Compound	Space group	System	Theory	Result	expt.
rock-salt ScN	Fm-3m	+1.6% uniaxial strain along [110]	DFT (PBEsol)	volumetric mass density 4.353 g/cm3; average nearest-neighbour interatomic distance 2.225 angstrom; shortest N–X distance (X in the first shell) 2.225 angstrom; d_max from N to its first coordination shell 2.248 angstrom; mean strain normal to the load axis -0.293 %	unstrained ScN (cubic, Fm-3m): density 4.21 g/cm³ (theoretical (fully dense) density)
Ca3P	Pnma	-	DFT (r2SCAN)	volumetric mass density 2.02 g/cm3; decomposition energy (negative if stable) 88 meV per atom; cohesive energy (E_coh) 3.16 eV atom⁻¹; electronic density of states at the Fermi level N(E_F) 0.26 per eV per atom	-